Computed values

Task: estimate the DFT (r2SCAN) result for tetragonal LaRh2Si2 (lanthanum rhodium silicide) in I4/mmm.
Answer: lowest Drude plasma frequency in any crystal direction 3.45 eV, intraband plasma frequency maximised over crystal directions 5.07 eV, v_F (rms) 4.69 10⁵ m/s, ρλ product 15.8 10⁻¹⁶ Ω m², best-axis ρλ product 11.0 10⁻¹⁶ Ω m² and highest ρλ among the transport axes 20.3 10⁻¹⁶ Ω m²